Simulation summary

According to r2SCAN meta-GGA, the Ba-Ag-Zn compound Ba2Ag6Zn3 (space group No. 189) has a ⟨ε_2^inter⟩ (800–2500 nm) of 34.
According to r2SCAN meta-GGA, neodymium cobalt boride (NdCo2B2) (space group No. 139) has a ⟨ε_2^inter⟩ (800–2500 nm) of 22.
According to r2SCAN meta-GGA, the Mg-V-Ir compound MgV4Ir5 (space group No. 123) has a ⟨ε_2^inter⟩ (800–2500 nm) of 37.
At the r2SCAN meta-GGA level, the Sc-Zn-Ga compound ScZnGa2 (space group No. 123) shows a ⟨ε_2^inter⟩ (800–2500 nm) of 20.
At the r2SCAN meta-GGA level, the Sc-Pd-Au compound ScPd4Au3 (space group No. 139) shows a ⟨ε_2^inter⟩ (800–2500 nm) of 48.
According to r2SCAN meta-GGA, tetragonal pentavanadium trisilicide has a ⟨ε_2^inter⟩ (800–2500 nm) of 43.
According to r2SCAN meta-GGA, the Ag-Au-Zn compound AgAu4Zn2 (space group No. 139) has a ⟨ε_2^inter⟩ (800–2500 nm) of 54.
At the r2SCAN meta-GGA level, the Pt-Al compound Pt7Al3 (space group No. 12) shows a ⟨ε_2^inter⟩ (800–2500 nm) of 44.
At the r2SCAN+rVV10 level, strontium lanthanum arsenide (SrLa4As5) (space group No. 71) shows a ⟨ε_2^inter⟩ (800–2500 nm) of 7.3.
At the r2SCAN meta-GGA level, the Cr-Mn compound CrMn2 (space group No. 164) shows a ⟨ε_2^inter⟩ (800–2500 nm) of 29.
At the r2SCAN meta-GGA level, scandium tin nitride (Sc10Sn4N3) (space group No. 139) shows a ⟨ε_2^inter⟩ (800–2500 nm) of 20.
At the r2SCAN meta-GGA level, tantalum diantimonide (TaSb2) (space group No. 140) shows a ⟨ε_2^inter⟩ (800–2500 nm) of 26.
According to r2SCAN meta-GGA, the Zr-Ru-Pt compound Zr5Ru4Pt (space group No. 123) has a ⟨ε_2^inter⟩ (800–2500 nm) of 36.
At the r2SCAN meta-GGA level, the Zr-Ta-Ru compound ZrTa2Ru (space group No. 71) shows a ⟨ε_2^inter⟩ (800–2500 nm) of 27.
According to r2SCAN meta-GGA, the Ti-Rh-Pt-Au compound TiRhPtAu (space group No. 119) has a ⟨ε_2^inter⟩ (800–2500 nm) of 32.
At the r2SCAN meta-GGA level, magnesium iridium aluminum germanide (Mg3IrAl3Ge2) (space group No. 189) shows a ⟨ε_2^inter⟩ (800–2500 nm) of 14.